Calculations on Nb3Rh4Pd (Pmma) with r2SCAN meta-GGA yield a Re(ε) at 633 nm of -0.14 and an imaginary dielectric function ε2(633 nm) of 33.

With DFT (PBEsol), we obtain for the neutral point defect W_Mo in TaW5Mo2 (I4/mmm, No. 139) (32-atom cell, chemical potentials of the pure elements) a formation enthalpy of 0.0 eV.

With r2SCAN meta-GGA, we obtain for NbVCrMn (F-43m, No. 216) a dNN(Nb–Cr) of 2.61 Å, a dNN(Nb–Mn) of 2.61 Å and a dNN(V–Cr) of 2.61 Å.

With r2SCAN meta-GGA, we obtain for SrIn2Sn2 (R-3m, No. 166) an elastic constant C11 of 62.7 GPa, an elastic constant C12 of 45.0 GPa, an elastic constant C13 of 15.2 GPa, an elastic constant C33 of 52.3 GPa, an elastic constant C44 of 11.3 GPa and an elastic constant C14 of 1.0 GPa.

With r2SCAN meta-GGA, we obtain for Sc3Ni7B2 (R-3m) a Re(ε) at 633 nm of -4.1 and an imaginary dielectric function ε2(633 nm) of 24.

Calculations on Co3OF5 (Cm, No. 8) with r2SCAN+U yield a valence-band hole effective mass at an angle of 4° to the reciprocal axis a* of 11 mₑ, a hole effective mass along the b axis of 23 mₑ and an effective mass of holes at 4° to the c-axis of 28 mₑ.

Calculations on IrPtAl4 (C2/m) with MS0 yield a DOS near EF (about ±0.2 eV) of 0.245 states/eV per atom.

With r2SCAN+D3(BJ)-ATM, we obtain for KBO2 (I-42d, No. 122) an average high-frequency dielectric constant of 2.930, a polarization-averaged long-wavelength refractive index of 1.712 and a birefringence (ne − no) of -0.006. When KBO2 (R-3c) is measured, the refractive index is 1.45 (at 589 nm, least principal value).

With r2SCAN+rVV10 shifted to the HSE06 gap, we obtain for Ga3Te3I (Pnma, No. 62) a refractive index n (λ → ∞) of 2.77, an electronic dielectric constant of 7.65, a n(589 nm) of 3.09, a birefringence in the long-wavelength limit of 0.070, a birefringence at 589 nm of 0.099 and a threshold energy for direct absorption of 1 per micrometer of 2.33 eV.

Calculations on Fm-3m Ca(111) deposited on F-43m BAs(111)B with r2SCAN+rVV10 (remark: this method failed a lab check: work of separation) yield a separation work of 2.24 J m-2.

Calculations on Cs2Cd2Te2Se (C2/m, No. 12) with r2SCAN+rVV10 yield a density of states effective mass for electrons of 1.0 mₑ, a Nc at 300 K of 2.6e+19 cm⁻³, an energy separation to the next conduction band of 0.63 eV, a valence-band hole effective mass of 1.0 mₑ, a hole DOS mass mdh of 1.8 mₑ and an effective density of states for holes at T = 300 K of 5.9e+19 cm⁻³.

Calculations on Rb2TlNiF6 (R-3) with r2SCAN+U yield an effective mass of electrons of 1.10 mₑ.

Calculations on C14H15NO2S2 (P21, No. 4) with HSE06 hybrid DFT yield a calculated minimum vertical gap between the valence and conduction bands of 4.59 eV and a calculated SOC-corrected band gap of 4.57 eV.

Calculations on I4/m Nb5Se4(100) deposited on Pnma Sb2S3(100) with r2SCAN+rVV10 yield a shortest interatomic distance across the interface of 2.47 Å and an interfacial dipole energy of -0.49 eV.

Calculations on Tl2HgSiSe4 (I-42m) with r2SCAN meta-GGA (remark: without LO-TO splitting) yield a highest Γ-point phonon frequency of 395 cm-1.

With r2SCAN meta-GGA, we obtain for K3CePu2O9 (Cm) an electron effective mass along a direction 11° from [101] of 11 mₑ, a me* at 24° from c of 14 mₑ and an electron effective mass me* along the b direction of 28 mₑ.